When I41md NbAs(101) on I4/mmm SrGa4(101) is calculated with r2SCAN+rVV10, the ideal work of separation is 2.10 J/m², the smallest cross-interface atomic separation is 2.41 Å and the work function difference (NbAs minus SrGa4) is 0.37 eV.
We ran r2SCAN+U on BiNi2BP2O10 (P21/m) and found that its vibrational Helmholtz free energy at 50 K is 92 meV atom⁻¹, its vibrational Helmholtz free energy at 100 K is 91 meV atom⁻¹, its vibrational Helmholtz free energy at 200 K is 83 meV atom⁻¹, its vibrational Helmholtz free energy at 298 K is 70 meV atom⁻¹, its vibrational Helmholtz free energy at 600 K is -2 meV atom⁻¹ and its vibrational Helmholtz free energy at 1000 K is -148 meV atom⁻¹.
We ran mBEEF on InAlSb2 (P-4m2) (+2% biaxial strain in the (001) plane) and found that its volume per atom is 33 Å³ per atom.
When Sc4Ni2Pt (R-3m, No. 166) is calculated with r²SCAN, the volume per atom is 18 Å³ per atom.
When Nb2CoZn3 (P63/mmc) is calculated with r²SCAN, the nearest-neighbour Zn–Zn distance is 2.43 Å, the Co–Zn nearest-neighbor distance is 2.50 Å and the Nb–Co nearest-neighbor distance is 2.89 Å.
We ran r²SCAN on LaNi2Ir3 (P6/mmm) (remark: metallic, and in good metals electrons carry most of the heat) and found that its electronic thermal conductivity from the Wiedemann–Franz law at 300 K is 30 W/(m K), its bulk-to-shear modulus ratio is 2.37, its longitudinal sound velocity is 4.85 km s⁻¹, its transverse speed of sound is 2.52 km s⁻¹, its average elastic wave velocity vm is 2.82 km s⁻¹, its Debye temperature TD is 332 K and its lower limit of lattice thermal conductivity is 0.86 W/(m K).
When AuSeO3 (P-1, No. 2) (at 600 kelvin) is calculated with r2SCAN+rVV10, the cutoff frequency for 50% of the phonon heat transport in 100 nm grains is 51 cm-1 and the cutoff frequency for 90% of the phonon heat transport in 100 nm grains is 224 cm-1.
When amorphous (ZrO2)0.21(SiO2)0.1(TeO2)0.69 is calculated with r2SCAN+rVV10 (remark: a learned potential made the glass), the high-frequency dielectric constant is 4.17 and the ε(0) is 18.6.
When In2SnF4 (I4/mmm, No. 139) is calculated with MS0, the direction-averaged hole mass mh (harmonic mean) is 1.192 m0.
We ran r2SCAN+rVV10 on Ca2Sn2S5 (Cmc2_1, No. 36) and found that its hole effective mass along [010] is 1.7 m0, its a-axis hole effective mass is 2.1 m0 and its mh* along c is 3.6 m0.
We ran vdW-DF3-opt2 on W3TaGeSi7 (P4mm, No. 99) and found that its density of states within about 0.4 eV of the Fermi energy is 0.198 states/eV per atom.
When trinickel diselenide (10-11) [R32] on an InGaP2(100) [P-4m2] [zincblende (110)] substrate is calculated with r2SCAN+rVV10, the smallest cross-interface atomic separation is 2.20 Å and the potential step due to the interface dipole is 0.06 eV.
We ran r²SCAN on Hf2ZrPd2 (P4/mbm, No. 127) and found that its width of the energy range where the principal components of Re ε differ in sign is 0.00 eV and its mean ε2 over 800–2500 nm (interband only, no Drude term) is 52.
When Ca6RhAg2 (P-62m, No. 189) is calculated with r²SCAN, the real part of the dielectric constant at a wavelength of 633 nm is -7.8 and the ε2 at 633 nm is 10.
When HoZn2 (Imma, No. 74) is calculated with r²SCAN, the plasma frequency is 4.26 eV, the root-mean-square Fermi velocity is 5.22 ×10⁵ m/s, the bulk resistivity × electron mean free path is 15.0 ×10⁻¹⁶ Ω m², the minimum plasma frequency is 3.73 eV, the maximum plasma frequency is 4.92 eV and the resistivity scaling figure of merit ρλ for the best axis is 12.7 ×10⁻¹⁶ Ω m².
We ran Boltzmann equation in the hybrid HSE06 on LiNdTi2O6 (Pmc21) and found that its ratio of coherences' conductivity κC to total lattice thermal conductivity at 300 K (Boltzmann equation, HSE06) is 18.21 %, its κph anisotropy ratio (max/min, 300 K, HSE06-BTE) is 1.09, its κL along the lowest-κ direction at 300 K (HSE06, BTE) is 3.80 W/(m K), its average phonon linewidth-to-frequency ratio at 300 K from the Boltzmann transport equation with HSE06 is 3.01 % and its κl,avg (HSE06, T = 300 K) is 3.92 W/(m K).